Calculated properties

triclinic BaPd(IO₃)₄ (P1, no. 1) was studied in r2SCAN meta-GGA (remark: signs depend on the cell's orientation), where its piezoelectric stress coefficient (e21) equals -0.03 C/m², its piezoelectric stress coefficient (e22) equals -0.07 C/m², its piezoelectric stress coefficient (e23) equals -0.39 C/m², its piezoelectric stress coefficient (e24) equals 0.27 C/m², its piezoelectric stress coefficient (e25) equals 0.22 C/m² and its piezoelectric stress coefficient (e26) equals -0.31 C/m².
monoclinic In₂(BF₄)F (Cm, no. 8) was studied in r2SCAN+rVV10 and r2SCAN (remark: signs depend on the cell's orientation), where its piezoelectric stress coefficient (e11) equals 0.06 C/m², its piezoelectric stress coefficient (e12) equals -0.01 C/m², its piezoelectric stress coefficient (e13) equals 0.50 C/m², its piezoelectric stress coefficient (e15) equals 0.00 C/m², its piezoelectric stress coefficient (e24) equals 0.22 C/m² and its piezoelectric stress coefficient (e26) equals 0.02 C/m².
Within r2SCAN+rVV10 and r2SCAN, orthorhombic strontium zinc arsenide Sr₂ZnAs₂ (Cmc2₁, no. 36) (remark: signs depend on the cell's orientation) is found to have a piezoelectric stress coefficient (e15) of -0.08 C/m², a piezoelectric stress coefficient (e24) of -0.47 C/m², a piezoelectric stress coefficient (e31) of -0.02 C/m², a piezoelectric stress coefficient (e32) of -0.84 C/m² and a piezoelectric stress coefficient (e33) of 0.92 C/m².
triclinic AsP₂O₇ (P1, no. 1) was studied in r2SCAN meta-GGA (remark: signs depend on the cell's orientation), where its piezoelectric stress coefficient (e21) equals 0.07 C/m², its piezoelectric stress coefficient (e22) equals 0.02 C/m², its piezoelectric stress coefficient (e23) equals 0.05 C/m², its piezoelectric stress coefficient (e24) equals 0.29 C/m², its piezoelectric stress coefficient (e25) equals -0.14 C/m² and its piezoelectric stress coefficient (e26) equals 0.15 C/m².